r2SCAN+rVV10 gives Ge₃AsP₂ (C2/m, no. 12) a principal EFG component Vzz at the As site of -7.56 ×10²¹ V/m², an arsenic electric field gradient (EFG) asymmetry parameter of 0.48, an absolute value of eQV_zz/h at the arsenic nucleus of 56.9 MHz and a maximum arsenic nuclear quadrupole resonance (NQR) frequency of 29.5 MHz.
r2SCAN+U predicts that AgNiCl₂F₃ (C2/c, no. 15) has a principal EFG component Vzz at the Cl site of 25.5 ×10²¹ V/m², a chlorine electric field gradient (EFG) asymmetry parameter of 0.52, an absolute value of eQV_zz/h at the chlorine nucleus of 50.3 MHz and a maximum chlorine nuclear quadrupole resonance (NQR) frequency of 26.3 MHz.
DFT-r2SCAN gives CoAuTe₂ (R-3m, no. 166) a principal EFG component Vzz at the Co site of 4.72 ×10²¹ V/m², a cobalt electric field gradient (EFG) asymmetry parameter of 0.00, an absolute value of eQV_zz/h at the cobalt nucleus of 48.0 MHz, a maximum cobalt nuclear quadrupole resonance (NQR) frequency of 10.3 MHz, a principal EFG component Vzz at the Te site of 11.2 ×10²¹ V/m² and a tellurium electric field gradient (EFG) asymmetry parameter of 0.00.
DFT-r2SCAN predicts that Rb₂K₂OsO₄ (C2/m, no. 12) has a principal EFG component Vzz at the Rb site of 9.02 ×10²¹ V/m², a rubidium electric field gradient (EFG) asymmetry parameter of 0.32, an absolute value of eQV_zz/h at the rubidium nucleus of 29.1 MHz, a maximum rubidium nuclear quadrupole resonance (NQR) frequency of 14.8 MHz, a principal EFG component Vzz at the K site of 3.47 ×10²¹ V/m² and a potassium electric field gradient (EFG) asymmetry parameter of 0.69.
DFT-r2SCAN gives Cu₈O₈(NO₃) (Fmm2, no. 42) a principal EFG component Vzz at the N site of -1.67 ×10²¹ V/m², a nitrogen electric field gradient (EFG) asymmetry parameter of 0.25, an absolute value of eQV_zz/h at the nitrogen nucleus of 0.827 MHz and a maximum nitrogen nuclear quadrupole resonance (NQR) frequency of 0.673 MHz.
r2SCAN+U gives NiCr5O9 (P-3) a principal EFG component Vzz at the Ni site of 0.25 ×10²¹ V/m², a nickel electric field gradient (EFG) asymmetry parameter of 0.00, an absolute value of eQV_zz/h at the nickel nucleus of 0.990 MHz and a maximum nickel nuclear quadrupole resonance (NQR) frequency of 0.495 MHz.
DFT-r2SCAN predicts that La₂NpTaN₆ (P2₁/c, no. 14) has a principal EFG component Vzz at the La site of -10.2 ×10²¹ V/m², a lanthanum electric field gradient (EFG) asymmetry parameter of 0.25, an absolute value of eQV_zz/h at the lanthanum nucleus of 50.9 MHz, a maximum lanthanum nuclear quadrupole resonance (NQR) frequency of 10.8 MHz, a principal EFG component Vzz at the Ta site of -6.02 ×10²¹ V/m² and a tantalum electric field gradient (EFG) asymmetry parameter of 0.79.
DFT-r2SCAN predicts that Y2Mn3Si5 (P4/mnc) has a principal EFG component Vzz at the Y site of 5.87 ×10²¹ V/m² and an yttrium electric field gradient (EFG) asymmetry parameter of 0.66.